Mn2(HPO3)F2 [Pnma] was studied in r2SCAN+U and HSE06, where its largest ωLO among the polar modes equals 2547 1/cm.
Within r2SCAN and r2SCAN+rVV10, Sr2P7I [P213, cubic] is found to have a largest ωLO among the polar modes of 465 1/cm.
Within r2SCAN+U and HSE06, NiScTeO6 [P42nm, tetragonal] is found to have a largest ωLO among the polar modes of 762 1/cm.
AgInAl4Se8 [C2, monoclinic] was studied in r2SCAN and r2SCAN+rVV10, where its largest ωLO among the polar modes equals 419 1/cm.
Within r2SCAN and HSE06, CaRuO4 [P-1, triclinic] is found to have a largest ωLO among the polar modes of 863 1/cm.
Within DFT (r2SCAN), Nd2O2Se [P-3m1] is found to have a largest ωLO among the polar modes of 534 1/cm.
DySBr [Pmmn, orthorhombic] was studied in r2SCAN and r2SCAN+rVV10, where its largest ωLO among the polar modes equals 345 1/cm.
PdAsO4 [Cm, monoclinic] was studied in PBEsol+U, where its largest ωLO among the polar modes equals 732 1/cm.
BiSb3Te6 [R3m, rhombohedral] was studied in r2SCAN and r2SCAN+rVV10, where its largest ωLO among the polar modes equals 171 1/cm.
Cu2ZnIn2S5 [Cm] was studied in DFT (r2SCAN), where its largest ωLO among the polar modes equals 351 1/cm.
Within r2SCAN and PBEsol+U, Ba3V2O3S4 [P63, hexagonal] is found to have a largest ωLO among the polar modes of 853 1/cm.
Ba(SCN)Cl [P21/m, monoclinic] was studied in DFT (r2SCAN), where its largest ωLO among the polar modes equals 2147 1/cm.
Within DFT (r2SCAN), CdUO4 [R-3m] is found to have a largest ωLO among the polar modes of 701 1/cm.
Gd2Ti2O7 [Cmc21, orthorhombic] was studied in r2SCAN and HSE06, where its largest ωLO among the polar modes equals 889 1/cm.
Within r2SCAN and r2SCAN+rVV10, CsBa2SnS4Cl [I4/mcm, tetragonal] is found to have a largest ωLO among the polar modes of 407 1/cm.
Within DFT (r2SCAN), Cu2O [Cmcm, orthorhombic] is found to have a largest ωLO among the polar modes of 697 1/cm.
ZnMnGa4Se8 [P-4, tetragonal] was studied in r2SCAN+rVV10 and HSE06, where its largest ωLO among the polar modes equals 277 1/cm.
tetragonal LaOCl [P4/nmm, tetragonal] was studied in DFT (r2SCAN), where its largest ωLO among the polar modes equals 536 1/cm.
Within r2SCAN+U and HSE06, NiMnTi2O6 [R3, rhombohedral] is found to have a largest ωLO among the polar modes of 773 1/cm.
Within DFT (r2SCAN), HgBeS2 [Cm, monoclinic] is found to have a largest ωLO among the polar modes of 591 1/cm.
Within DFT (r2SCAN), CuGa3P2Se2 [P-4m2, tetragonal] is found to have a largest ωLO among the polar modes of 384 1/cm.
Within DFT (r2SCAN), LiAuS [Fddd] is found to have a largest ωLO among the polar modes of 375 1/cm.
Hf2Ni2InBi [I-42d, tetragonal] was studied in DFT (r2SCAN), where its largest ωLO among the polar modes equals 240 1/cm.